At the HSE06 hybrid DFT level, monoclinic Sr5P8 in No. 12 (temperature: 600) shows a lattice thermal conductivity in its best direction at 600 K by the Boltzmann equation in HSE06 of 1.18 W/(m K), a mean lattice thermal conductivity with one isotope of each element at 600 K by the Boltzmann equation in HSE06 of 1.09 W/(m K), a share of the heat-carrying phonons' scattering that is by four-phonon collisions at 600 K by the Boltzmann equation in HSE06 of 17.2 %, a free path beyond which half of the heat is carried at 600 K by the Boltzmann equation in HSE06 of 8.5 nm, a lattice thermal conductivity along a at 600 K by the Boltzmann equation in HSE06 of 1.07 W/(m K) and a lattice thermal conductivity along b at 600 K by the Boltzmann equation in HSE06 of 1.04 W/(m K). According to HSE06 hybrid DFT, magnesiochromite (magnesium chromite) (temperature: 600) (remark: without scattering by spins) has a lattice thermal conductivity in its best direction at 600 K by the Boltzmann equation in HSE06 of 24.55 W/(m K), a mean lattice thermal conductivity with one isotope of each element at 600 K by the Boltzmann equation in HSE06 of 24.87 W/(m K), a lattice thermal conductivity along a at 600 K by the Boltzmann equation in HSE06 of 24.55 W/(m K), a lattice thermal conductivity along b at 600 K by the Boltzmann equation in HSE06 of 24.55 W/(m K) and a lattice thermal conductivity along c at 600 K by the Boltzmann equation in HSE06 of 24.55 W/(m K).